{"formula": "Y2O", "sg": "Fddd", "xc": "DFT (PBEsol)", "volume of the unit cell [Å³]": 465.8, "number of formula units Z": 8}
{"formula": "RuRh2Ga3", "sg": "P4/mmm", "xc": "HSE06 hybrid DFT", "volume of the unit cell (Z = 1) [Å³]": 80.54}
{"formula": "Ni2Se", "sg": "Cmcm", "xc": "rVV10", "conventional cell volume [Å³]": 192.2, "number of formula units Z": 4}
{"formula": "LaZn3Si", "sg": "Fmm2", "xc": "DFT (PBEsol)", "cell volume [Å³]": 363.8, "number of formula units Z": 4}
{"formula": "Zn2TaN3", "sg": "P31m", "xc": "HSE06 hybrid DFT", "volume of the conventional unit cell [Å³]": 154.4, "number of formula units Z": 2}
{"formula": "W3Mo2", "sg": "I4/mmm", "xc": "DFT (PBEsol)", "conventional cell volume [Å³]": 155.4, "number of atoms in the cell": 10}
{"formula": "NaInSe2", "sg": "R-3m", "xc": "r2SCAN+D4", "conventional cell volume (hexagonal axes, Z = 3) [Å³]": 284.4}
{"formula": "Ca2GaSbN4", "sg": "P21", "xc": "r2SCAN meta-GGA", "volume of the unit cell [Å³]": 229.1, "number of atoms in the cell": 16, "volume per atom [Å³]": 14.32}
{"formula": "WTi2Mo2C5", "sg": "R3m", "xc": "r2SCAN meta-GGA", "cell volume V (hexagonal axes, Z = 3) [Å³]": 308.7, "volume per atom [Å³]": 10.29}
{"formula": "RbBa4Sb3O", "sg": "I4/mcm", "xc": "r2SCAN+rVV10", "unit cell volume [Å³]": 1320, "number of atoms in the cell": 36}
{"formula": "Rh8Ag4Te5", "sg": "I4/m", "xc": "r2SCAN meta-GGA", "unit cell volume (Z = 2) [Å³]": 610.6}
{"formula": "Sc2InN3", "sg": "P-3m1", "xc": "optB86b-vdW", "volume of the conventional unit cell [Å³]": 70.94, "number of atoms in the cell": 6}
{"formula": "Ca2SnSe4", "sg": "Cmmm", "xc": "r2SCAN+rVV10", "unit cell volume [Å³]": 394.8, "number of formula units Z": 2}
{"formula": "CSi2", "sg": "Cm", "xc": "DFT (PBEsol)", "unit cell volume [Å³]": 310.9, "number of formula units Z": 8, "volume per atom [Å³]": 12.95}
{"formula": "ZrTiSi2", "sg": "Pmmm", "xc": "PET-OMat-S (machine-learned potential)", "cell volume [Å³]": 65.93, "number of formula units Z": 1, "volume per atom [Å³]": 16.48}
{"formula": "As2Te2Se", "sg": "P21/c", "xc": "r2SCAN+rVV10", "unit-cell volume (Z = 4) [Å³]": 582.0, "volume per atom [Å³]": 29.10}
{"formula": "W2CuAl", "sg": "Pmmm", "xc": "r2SCAN+SOC", "unit cell volume (4 atoms) [Å³]": 58.23}
{"formula": "MnCo5", "sg": "Cmmm", "xc": "DFT (PBEsol)", "unit cell volume (Z = 2) [Å³]": 126.1, "volume per atom [Å³]": 10.51}
{"formula": "Cd2Ti4N3", "sg": "R-3m", "xc": "r2SCAN meta-GGA", "unit cell volume (hexagonal axes, 27 atoms) [Å³]": 342.9}
{"formula": "CoB", "sg": "Cmcm", "xc": "r2SCAN meta-GGA", "unit cell volume [Å³]": 60.96, "number of atoms in the cell": 8}
{"formula": "KLiV4O8", "sg": "C2/m", "xc": "r2SCAN+U", "unit cell volume (28 atoms) [Å³]": 303.5}
{"formula": "AgAlS2", "sg": "Pm", "xc": "DFT (PBEsol)", "cell volume V (16 atoms) [Å³]": 305.1}
{"formula": "HfNb5C3Ge3", "sg": "P3m1", "xc": "DFT (PBEsol)", "cell volume (Z = 1) [Å³]": 202.8}
{"formula": "YScAu", "sg": "I4mm", "xc": "LAK", "unit cell volume (6 atoms) [Å³]": 151.5}